Within G0W0 with the Bethe-Salpeter equation (from r2SCAN), TiP2S6 in Fdd2 is found to have a theoretical optical gap E_opt from G_0W_0 plus the Bethe-Salpeter equation of 2.03 eV, a lowest direct excitonic transition energy from G₀W₀ and the Bethe–Salpeter equation of 2.05 eV and a theoretical Eb of the optical-gap exciton of 0.59 eV.

Li5TaO5 in C2/m was studied in G0W0 with the Bethe-Salpeter equation (from r2SCAN) (remark: estimated for the indirect exciton, with the direct one at 5.41 eV), where its theoretical optical gap E_opt from G_0W_0 plus the Bethe-Salpeter equation equals 5.19 eV.